Simulation summary

When triclinic Cu3VO6 (copper vanadium oxide) (space group #2) is calculated with r2SCAN+rVV10, the cell volume V is 209.8 Å³ and the number of formula units Z is 2. We ran r2SCAN+rVV10 on Hg3ZrTe2Br6 (space group P21/c) and found that its cell volume V is 1579 Å³ and its number of atoms in the cell is 48. We ran r²SCAN on cubic Ni4TiSnO8 (nickel titanium tin oxide) (space group #216) (remark: not the ground state) and found that its cell volume V is 597.9 Å³ and its number of formula units Z is 4. We ran r²SCAN on Cu2SnSb (space group P-6m2) and found that its cell volume V is 76.07 Å³ and its number of atoms in the cell is 4.